DFT results

DFT-r2SCAN predicts that Ca2MgPt2 (No. 15) has a mean Bader basin volume (Ca) of 14.6 Å³, a mean Bader basin volume (Mg) of 9.5 Å³ and a mean Bader basin volume (Pt) of 36.4 Å³.
DFT-r2SCAN gives YSc3Au2 (No. 26) a mean Bader basin volume (Y) of 17.2 Å³, a mean Bader basin volume (Sc) of 13.0 Å³ and a mean Bader basin volume (Au) of 39.6 Å³.
r2SCAN+rVV10 predicts that K2BaZn2Se4 (No. 12) has a mean Bader basin volume (K) of 22.2 Å³, a mean Bader basin volume (Ba) of 27.4 Å³, a mean Bader basin volume (Zn) of 14.9 Å³ and a mean Bader basin volume (Se) of 39.5 Å³.
DFT-r2SCAN gives Ca2Ni2Ga3 (No. 12) a mean Bader basin volume (Ca) of 14.4 Å³, a mean Bader basin volume (Ni) of 18.4 Å³ and a mean Bader basin volume (Ga) of 20.5 Å³.
DFT-r2SCAN predicts that La2PdAu3As4 (No. 115) has a mean Bader basin volume (La) of 22.7 Å³, a mean Bader basin volume (Pd) of 19.7 Å³, a mean Bader basin volume (Au) of 22.5 Å³ and a mean Bader basin volume (As) of 20.2 Å³.
DFT-r2SCAN predicts that Fe3Rh3Ir2 (Pmmm) has a mean Bader basin volume (Fe) of 9.7 Å³, a mean Bader basin volume (Rh) of 14.7 Å³ and a mean Bader basin volume (Ir) of 17.1 Å³.
r2SCAN+rVV10 predicts that Ba8RhCu2 (No. 12) has a mean Bader basin volume (Ba) of 51.7 Å³, a mean Bader basin volume (Rh) of 40.9 Å³ and a mean Bader basin volume (Cu) of 37.9 Å³.
DFT-r2SCAN predicts that K2Po(OH)6 (No. 148) has a mean Bader basin volume (K) of 19.5 Å³, a mean Bader basin volume (Po) of 16.0 Å³, a mean Bader basin volume (O) of 17.4 Å³ and a mean Bader basin volume (H) of 1.9 Å³.
DFT-r2SCAN predicts that FeNi5Zn2 (No. 139) has a mean Bader basin volume (Fe) of 10.2 Å³, a mean Bader basin volume (Ni) of 11.5 Å³ and a mean Bader basin volume (Zn) of 11.2 Å³.
r2SCAN+rVV10 predicts that C14H19N7 (No. 2) has a mean Bader basin volume (C) of 10.1 Å³, a mean Bader basin volume (H) of 6.4 Å³ and a mean Bader basin volume (N) of 12.4 Å³.
r2SCAN+U gives MgNi2O4 (No. 88) a mean Bader basin volume (Mg) of 5.2 Å³, a mean Bader basin volume (Ni) of 7.5 Å³ and a mean Bader basin volume (O) of 12.3 Å³.
DFT-r2SCAN gives Fe3Al (No. 194) a mean Bader basin volume (Fe) of 13.6 Å³ and a mean Bader basin volume (Al) of 8.2 Å³.
DFT-r2SCAN predicts that Ba6PtAu2P (No. 146) has a mean Bader basin volume (Ba) of 37.4 Å³, a mean Bader basin volume (Pt) of 47.9 Å³, a mean Bader basin volume (Au) of 53.3 Å³ and a mean Bader basin volume (P) of 45.3 Å³.
DFT-r2SCAN predicts that Ba5Ta2O10 (Cmc21) has a mean Bader basin volume (Ba) of 24.2 Å³, a mean Bader basin volume (Ta) of 9.0 Å³ and a mean Bader basin volume (O) of 15.3 Å³.
DFT-r2SCAN predicts that YMgGa3 (Cmcm) has a mean Bader basin volume (Y) of 16.9 Å³, a mean Bader basin volume (Mg) of 7.4 Å³ and a mean Bader basin volume (Ga) of 26.1 Å³.
DFT-r2SCAN gives BiVSe2 (No. 5) a mean Bader basin volume (Bi) of 33.5 Å³, a mean Bader basin volume (V) of 10.4 Å³ and a mean Bader basin volume (Se) of 27.4 Å³.
r2SCAN+U predicts that Mg30CoSnO32 (No. 123) has a mean Bader basin volume (Mg) of 4.5 Å³, a mean Bader basin volume (Co) of 8.8 Å³, a mean Bader basin volume (Sn) of 14.7 Å³ and a mean Bader basin volume (O) of 14.2 Å³.
DFT-r2SCAN gives Ba8Cu2Ag (No. 12) a mean Bader basin volume (Ba) of 52.7 Å³, a mean Bader basin volume (Cu) of 46.7 Å³ and a mean Bader basin volume (Ag) of 57.9 Å³.
DFT-r2SCAN predicts that CoIr (Pmma) has a mean Bader basin volume (Co) of 9.5 Å³ and a mean Bader basin volume (Ir) of 15.8 Å³.
DFT-r2SCAN gives Fe25Si9 (P-3) a mean Bader basin volume (Fe) of 11.1 Å³ and a mean Bader basin volume (Si) of 12.8 Å³.
r2SCAN+U predicts that AgCoF4 (No. 65) has a mean Bader basin volume (Ag) of 18.1 Å³, a mean Bader basin volume (Co) of 7.7 Å³ and a mean Bader basin volume (F) of 14.3 Å³.
r2SCAN+rVV10 predicts that CH4N5Cl (No. 9) has a mean Bader basin volume (C) of 4.6 Å³, a mean Bader basin volume (H) of 2.8 Å³, a mean Bader basin volume (N) of 14.8 Å³ and a mean Bader basin volume (Cl) of 34.5 Å³.
r2SCAN+rVV10 predicts that C11H12N2O2 (No. 2) has a mean Bader basin volume (C) of 10.0 Å³, a mean Bader basin volume (H) of 6.5 Å³, a mean Bader basin volume (O) of 15.5 Å³ and a mean Bader basin volume (N) of 10.8 Å³.
DFT-r2SCAN gives Fe2Se3S (No. 6) a mean Bader basin volume (Fe) of 10.0 Å³, a mean Bader basin volume (Se) of 18.9 Å³ and a mean Bader basin volume (S) of 17.6 Å³.
r2SCAN+rVV10 predicts that NaAu3HfTe4 (No. 215) has a mean Bader basin volume (Na) of 10.2 Å³, a mean Bader basin volume (Au) of 29.7 Å³, a mean Bader basin volume (Hf) of 15.4 Å³ and a mean Bader basin volume (Te) of 39.7 Å³.
DFT-r2SCAN gives PtAu4 (No. 65) a mean Bader basin volume (Pt) of 16.9 Å³ and a mean Bader basin volume (Au) of 17.7 Å³.
DFT-r2SCAN gives Y4As3Se (No. 139) a mean Bader basin volume (Y) of 15.7 Å³, a mean Bader basin volume (As) of 33.8 Å³ and a mean Bader basin volume (Se) of 31.7 Å³.
DFT-r2SCAN predicts that PtGaCrO6 (No. 102) has a mean Bader basin volume (Pt) of 11.8 Å³, a mean Bader basin volume (Ga) of 6.8 Å³, a mean Bader basin volume (Cr) of 6.7 Å³ and a mean Bader basin volume (O) of 10.8 Å³.
r2SCAN+rVV10 gives IrTe7Cl7 (No. 2) a mean Bader basin volume (Ir) of 19.9 Å³, a mean Bader basin volume (Te) of 27.8 Å³ and a mean Bader basin volume (Cl) of 29.5 Å³.
DFT-r2SCAN gives Y2Ni4Ge3Si (P-4m2) a mean Bader basin volume (Y) of 14.7 Å³, a mean Bader basin volume (Ni) of 14.5 Å³, a mean Bader basin volume (Ge) of 17.4 Å³ and a mean Bader basin volume (Si) of 15.1 Å³.
DFT-r2SCAN predicts that Zr6IrN4 (No. 63) has a mean Bader basin volume (Zr) of 13.0 Å³, a mean Bader basin volume (Ir) of 27.8 Å³ and a mean Bader basin volume (N) of 12.9 Å³.
DFT-r2SCAN gives Y2PdCu (No. 123) a mean Bader basin volume (Y) of 16.1 Å³, a mean Bader basin volume (Pd) of 27.6 Å³ and a mean Bader basin volume (Cu) of 24.6 Å³.